r²SCAN run on TlGaSe2 in I4/mcm finished: reaction energy for release of solid selenium = 1.36 eV per Se atom, mass fraction released as Se in the first step = 36.6 %
HSE run on GaCr(BO3)2(01-12) surface in R-3, terminated by half a layer of B2O2, with 2 O beneath, from the bulk band edges finished: surface electron affinity (EA) = 4.1 eV
r²SCAN+U run on Zn2FeV3O11 in P-1 finished: Vzz(Fe) = -3.77 ×10²¹ V/m², EFG asymmetry (Fe) = 0.56
r²SCAN run on GeRuS in Pmn2_1 finished: largest component of the Pockels tensor = 4.59 pm/V, maximum n³r = 425 pm/V, highest n³r normalized by the relative permittivity in the field direction = 15.6 pm/V
r²SCAN run on In3Ca–amorphous Al2O3 interface (remark: a learned potential made the glass) finished: Φm,vac (separated metal slab) = 2.77 eV, work of separation with slabs frozen at the interface geometry = 1.49 J/m²
r²SCAN run on NbRh(101) surface in Pmma, Rh-terminated, with Nb beneath finished: direction-averaged surface stress (tensile positive) = 2.5 N/m
r²SCAN run on orthorhombic Ca2Sn finished: highest phonon frequency ω_max = 220 cm^-1, ⟨ωph⟩ = 129 cm^-1, Debye temperature from the mean phonon frequency = 247 K, max. phononic bandgap width = 0 cm^-1, zero-point energy = 24.0 meV atom⁻¹, constant-volume specific heat (Cv, 298 K) = 0.363 J/(g K)
PBEsol+D4 run on RbIBr2 in R-3m finished: incompressibility = 13 GPa
r²SCAN + spin-orbit coupling run on Sc2O2Te in I4/mmm finished: Eg (r2SCAN+SOC) = 0.36 eV
r²SCAN+rVV10 run on PtAu2Bi6 in P-31m finished: perceptual lightness L* = 86, CIELAB a* = 1, CIELAB b* = 0.00, chroma C* = 1
r²SCAN+rVV10 run on NiS2 in R-3m finished: DOS at the Fermi level = 0.23 per eV per atom
r²SCAN+rVV10 with HSE06 band edges run on palmierite-type Ba3V2O8 (01-12) covered by sulvanite-type Cu3VSe4 (110) finished: valence band lineup (Cu3VSe4 measured from Ba3V2O8) = 2.45 eV, conduction band lineup (Cu3VSe4 measured from Ba3V2O8) = -1.19 eV
r²SCAN run on ordered LaGa0.5Al3.5 in P4mm finished: 5d-projected local density of states at the Fermi level per eV per lanthanum atom = 0.80, 4f-projected local density of states at the Fermi level per eV per lanthanum atom = 0.17, 4s-projected local density of states at the Fermi level per eV per gallium atom = 0.16, 4p-projected local density of states at the Fermi level per eV per gallium atom = 0.27, 3p-projected local density of states at the Fermi level per eV per aluminum atom = 0.22
r²SCAN run on FePd in I4_1/amd, +1% biaxial strain in the (001) plane, other dimensions held finished: avg. NN distance rNN = 2.685 Å, distance from iron to the closest atom in its first coordination shell = 2.685 Å, longest Fe–X distance (X = first-shell neighbor) = 2.719 Å
HSE run on In5NAs3Sb in R3m, at 0.5 GPa finished: theoretical Eg = 0.0 eV
OFR2 run on HfRh2Al5 in I4/mmm, Al_{i}⁰ defect, 40-atom cell, from the pure elements (remark: doubtful: it includes the strain energy of another functional's geometry) finished: ΔEf = 1.4 eV
GGA-PBEsol run on RbTaSe2 in P-6m2 finished: harmonic average of the effective mass of holes over crystal directions = 0.556 m₀, GH = 38.70 GPa, aggregate Young's modulus Y (VRH) = 97.00 GPa, C11 = 119.3 GPa, C12 = 43.78 GPa
HSE run on BaGdFe2O5 in Pmma finished: maximum absolute site-projected moment within Gd spheres = 6.91 μ_B, maximum absolute site-projected moment within Fe spheres = 3.78 μ_B, maximum absolute site-projected moment within O spheres = 0.14 μ_B
r²SCAN+rVV10 run on K2Sr(SeO4)2 in R-3m finished: average volume per atom = 15 Å^3/atom
HSE run on bixbyite Dy2O3, holes in the valence band finished: thermoelectric power at 600 K and a carrier density of 1e+18 cm⁻³ = 810 uV/K, thermoelectric power at 600 K and a carrier density of 1e+19 cm⁻³ = 611 uV/K, thermoelectric power at 600 K and a carrier density of 1e+20 cm⁻³ = 413 uV/K, thermoelectric power at 600 K and a carrier density of 1e+21 cm⁻³ = 214 uV/K
HSE run on FeCu2Pt in P4/mmm finished: density of states N(E) averaged over approximately EF ± 0.4 eV = 0.309 states/eV per atom, spin polarization near the Fermi level = -44.61 %, largest on-site spin moment = 3.588 μ_B
HISS+SOC run on Ta2RuPt(100) surface in I4/mmm, 8.1 Å film finished: theoretical Eg = 0.0 eV
SevenNet-l3i5+D3(BJ) (machine-learned potential) run on Ba2LuAsO6 in Fm-3m finished: lowest zone-center optical phonon frequency (negative if imaginary) = 124.5 cm^-1
r²SCAN run on Li8SbS6 in R-3 finished: VB1–VB2 splitting in the spin channel of the VBM = 0.83 eV